Calculated properties

| crystal | space group | method | result |
|---|---|---|---|
| Zn<sub>2</sub>SrAs<sub>2</sub> | No. 164 | r2SCAN | cell volume V (Z = 1) 112.2 Å³ |
| CuNiRhSc | No. 216 | HSE06 | conventional cell volume (16 atoms) 222.6 Å³; volume per atom 13.91 Å³ |
| WMo2O6 | P42/mnm | r2SCAN+rVV10 | unit cell volume 196.1 Å³; number of formula units Z 2; volume per atom 10.89 Å³ |
| GeSbSe | No. 12 | rev-vdW-DF2 | unit cell volume (12 atoms) 339.7 Å³; volume per atom 28.31 Å³ |
| Ti<sub>2</sub>HfScP<sub>2</sub> | No. 107 | PET-MAD-S 1.6 (machine-learned potential) | conventional cell volume 193.4 Å³; number of formula units Z 2; volume per atom 16.12 Å³ |
| Au3In2Si | Cmcm | r2SCAN | conventional cell volume 490.8 Å³; number of atoms in the cell 24 |
| rock-salt YAs | - | AM05 | conventional cell volume 190.3 Å³; number of formula units Z 4 |
| beryllonite (sodium beryllium phosphate) | - | r2SCAN | cell volume (84 atoms) 895.4 Å³; volume per atom 10.66 Å³ |